Simulation summary

TcRb2O4 [Pnma, No. 62] was studied in DFT-r2SCAN, where its N_v at 300 K equals 1.6e+20 cm^-3 and its VB1–VB2 splitting in the spin channel of the VBM equals 0.00 eV.
Within DFT-r2SCAN, Sn2Zn2Ca [C2/m, No. 12] is found to have a K_0 of 55 GPa.
BeSe [P-3m1] was studied in HSE06+BSE, where its binding energy E_b of the lowest-energy direct exciton equals 0.552 eV and its n at 589 nm including e–h interaction equals 2.498.
Within MPB, on r²SCAN with the gap of HSE06, InMg2CuSe4 [Cm, No. 8] is found to have a smallest centre-to-centre separation of a waveguide pair at λ = 1310 nm of 1250 nm.
GaInCuPSe2 [Imm2, No. 44] was studied in DD-r²SCANH with spin-orbit coupling, where its calculated E_gap equals 0.80 eV.
An In-on-Ti substitution in TiAg2BaF8 [P2/m, No. 10] (substituted fraction x = 1/4) was studied in r²SCAN+D3(BJ)-ATM, where its total spin moment m_s of the cell equals 1 μB and its max. atomic spin moment m_s equals 0.136 μB.
Within DFT-r2SCAN, YPdIn2 [Cmcm] is found to have an average volume of yttrium atoms by Bader partitioning of 17.0 Å³, an average volume of palladium atoms by Bader partitioning of 23.5 Å³ and an average volume of indium atoms by Bader partitioning of 23.8 Å³.
Within DFT-r2SCAN, Rh12MnCr3 [P4/mmm, No. 123] is found to have a Cr 3d electron count per atom (filled states) of 4.9, a DOS-weighted average of E − E_F over occupied Cr 3d states of -2.40 eV, a Mn 3d electron count per atom (filled states) of 5.5, a DOS-weighted average of E − E_F over occupied Mn 3d states of -3.19 eV, a Rh 4d electron count per atom (filled states) of 8.2 and a DOS-weighted average of E − E_F over occupied Rh 4d states of -3.01 eV.
InRh2Ba2 [C2/c, No. 15] was studied in DFT-r2SCAN, where its density of states at the Fermi energy equals 0.49 per eV per atom.
Within DFT-r2SCAN, IrMn3Sc2 [P63/mmc, No. 194] is found to have a calculated fundamental gap including spin–orbit effects of 0.00 eV.
Within DFT-r2SCAN, InPt2Ca8 [C2/m, No. 12] (remark: metallic, and in good metals electrons carry most of the heat) is found to have a B/G ratio of 3.04, a longitudinal sound velocity of 3.43 km/s, a shear-wave speed c_s of 1.64 km/s, a Debye velocity of 1.84 km/s, a Debye temperature (Θ_D) of 175 K and a theoretical minimum κ_L of 0.38 W/mK.
Within r²SCAN+U, Mg2MnSbO6 [P1] is found to have a conduction-band density-of-states effective mass of 10 m₀, an electron effective density of states (Nc) at 300 K of 8.1e+20 cm^-3, an energy of the next same-spin conduction band above the lowest conduction band of 1.82 eV, a valence-band hole effective mass of 9.6 m₀, a density of states effective mass of holes of 14 m₀ and a N_v at 300 K of 1.3e+21 cm^-3.
Within DFT-r2SCAN, AcPO [Cmcm, No. 63] is found to have an E_f of -2.51 eV atom⁻¹.
RbNp2SbS8 [Cm] was studied in DFT-HSE06, where its calculated E_gap equals 1.94 eV.
Within r²SCAN+rVV10, amorphous Ta65Al35 oxide (remark: a learned potential made the glass) is found to have a mean Born effective charge of aluminum of 3.18 e, a mean Born effective charge of oxygen of -2.27 e and a mean Born effective charge of tantalum of 5.83 e.
Within r²SCAN+U+rVV10, C12H20Ca2CuN6O22 [P-1, No. 2] is found to have a modulus of the copper nuclear quadrupole coupling e²Qq/h of 79.7 MHz and a highest ν_NQR(Cu) of 40.4 MHz.
Within optB86b-vdW, BaSeO3 [P21/m] is found to have a ρ of 5.08 g/cm³ and a ΔE vs. competing phases of -170 meV atom⁻¹.
a MoP (0001) [P-6m2]/CeO2 (111) [Fm-3m] junction was studied in r²SCAN+rVV10, where its shortest film–substrate distance equals 2.00 Å and its interface dipole equals -0.317 eV.
Within r²SCAN+rVV10 with HSE06 band edges, N on S's site in Nb2PS10 [P21212] (site 4c at 0.06 0.62 0.4) is found to have an unpaired-electron count n_unp at a net charge of 0 of 1 and an unpaired-electron count n_unp at a net charge of -1 of 0.00.
CrRe2O8 [C2/m] was studied in DFT-HSE06, where its largest sphere-integrated Cr moment magnitude equals 2.92 μB.
Within r²SCAN+rVV10, BaCa3Ni2 [C2/m] is found to have a normalized volume derivative of the magnetic moment, (V/M)(dM/dV) of 1.75 and a bulk modulus of 18.3 GPa.
Within DFT-r2SCAN, PdNa2C2 [P-3m1, No. 164] (calculated at 300 K) is found to have a cubic force at classical thermal amplitudes (% of harmonic) of 19.
Within DFT-r2SCAN, the (111) surface of In5Th3 [Cmcm, No. 63] (outermost layer In, subsurface In and Th) is found to have a surface formation energy of 1.04 J m-2.
VPu6O12 [P-1, No. 2] was studied in r²SCAN+U, where its (ρλ)_max (worst transport axis) equals 398 ×10⁻¹⁶ Ω m² and its current spin polarisation P equals 100 %.